| compound | space group | theory | result |
|---|---|---|---|
| EuCu5Al7 | Imm2, #44 | DFT (r2SCAN) | number of 3p electrons per aluminum atom in filled states 2.3; occupied Al 3p band center relative to the Fermi level -3.93 eV |
| Ba4RhNBr2 | P2/m, #10 | r2SCAN+rVV10 | number of 5p electrons per barium atom in filled states 6.0; Ba 5p-band center vs. VBM (occupied states) -13.02 eV; number of 4d electrons per rhodium atom in filled states 9.1; Rh 4d-band center vs. VBM (occupied states) -1.06 eV; number of 2p electrons per nitrogen atom in filled states 4.7; N 2p-band center vs. VBM (occupied states) -0.74 eV |
| C15H13ClO5 | P-1, #2 | r2SCAN+rVV10 | number of 3p electrons per chlorine atom in filled states 5.0; Cl 3p-band center vs. VBM (occupied states) -3.96 eV |
| CuRh2O4 | Fd-3m | r2SCAN+U | number of 3d electrons per copper atom in filled states 9.6; occupied Cu 3d band center relative to the Fermi level -1.90 eV; number of 4d electrons per rhodium atom in filled states 7.2; occupied Rh 4d band center relative to the Fermi level -2.69 eV; number of 2p electrons per oxygen atom in filled states 4.9; occupied O 2p band center relative to the Fermi level -4.89 eV |